First-principles data

Q: What does HSE06+SOC give for tetragonal ZrOS?
A: The thermoelectric power of the undoped crystal at 900 K with density-of-states scattering is -676 μV/K.

Q: What does r2SCAN+SOC give for ZrTi₂Ni₂Pd₂As₄ (#6) (remark: The undoped crystal's own electrons and holes change the coefficient by 10 μV/K or more up to 10²⁰ per cm³ at 300 K, up to 10²¹ at 600 K and up to 10²¹ at 900 K, and the second set's often at heavier doping and lower temperature too. Those values, of which some even have their sign reversed, hang on the overlap, and on giving electrons and holes the same relaxation time. r2SCAN can close a real gap. HSE06 gives these bands no gap)?
A: The thermoelectric power of the undoped crystal at room temperature with density-of-states scattering is 13 μV/K, the thermoelectric power of the undoped crystal at 600 K with density-of-states scattering is 36 μV/K and the thermoelectric power of the undoped crystal at 900 K with density-of-states scattering is 46 μV/K.

Q: What does r2SCAN+SOC give for rock-salt NdN (remark: The undoped crystal's own electrons and holes change the coefficient by 10 μV/K or more up to 10¹⁹ per cm³ at 300 K, up to 10²⁰ at 600 K and up to 10²⁰ at 900 K, and the second set's often at heavier doping and lower temperature too. Those values, of which some even have their sign reversed, hang on the gap, and on giving electrons and holes the same relaxation time. r2SCAN usually makes a gap too narrow. In the DFT code and without spin-orbit coupling, HSE06 gives these bands a gap of 0.58 eV)?
A: The thermoelectric power of the undoped crystal at room temperature with density-of-states scattering is -193 μV/K, the thermoelectric power of the undoped crystal at 600 K with density-of-states scattering is -128 μV/K and the thermoelectric power of the undoped crystal at 900 K with density-of-states scattering is -106 μV/K.

Q: What does r2SCAN+SOC give for SnO (Cmce)?
A: The thermoelectric power of the undoped crystal at 900 K with density-of-states scattering is -800 μV/K.

Task: estimate the HSE06+SOC result for rhombohedral BaBiO₃ (#148).
Answer: thermoelectric power of the undoped crystal at 600 K with density-of-states scattering -538 μV/K and thermoelectric power of the undoped crystal at 900 K with density-of-states scattering -357 μV/K

Q: What does HSE06+SOC give for antifluorite Mg2Sn (Fm-3m)?
A: The thermoelectric power of the undoped crystal at room temperature with density-of-states scattering is -22 μV/K, the thermoelectric power of the undoped crystal at 600 K with density-of-states scattering is -21 μV/K and the thermoelectric power of the undoped crystal at 900 K with density-of-states scattering is -20 μV/K.

Task: estimate the r2SCAN+SOC result for Na₅NpO₆ (#12) (remark: The undoped crystal's own electrons and holes change the coefficient by 10 μV/K or more up to 10¹⁹ per cm³ at 900 K, and the second set's often at heavier doping and lower temperature too. Those values hang on the gap, and on giving electrons and holes the same relaxation time. r2SCAN usually makes a gap too narrow. HSE06 gives these bands a gap of 2.94 eV; The holes are so heavy that they may hop rather than move in bands, which the calculation assumes).
Answer: thermoelectric power of the undoped crystal at 900 K with density-of-states scattering 770 μV/K

Q: What does r2SCAN+SOC give for BaHgSn (P63/mmc) (remark: The undoped crystal's own electrons and holes change the coefficient by 10 μV/K or more up to 10²⁰ per cm³ at 300 K, up to 10²⁰ at 600 K and up to 10²⁰ at 900 K, and the second set's often at heavier doping and lower temperature too. Those values, of which some even have their sign reversed, hang on the overlap, and on giving electrons and holes the same relaxation time. r2SCAN can close a real gap)?
A: The thermoelectric power of the undoped crystal at room temperature with density-of-states scattering is 57 μV/K, the thermoelectric power of the undoped crystal at 600 K with density-of-states scattering is 50 μV/K and the thermoelectric power of the undoped crystal at 900 K with density-of-states scattering is 38 μV/K.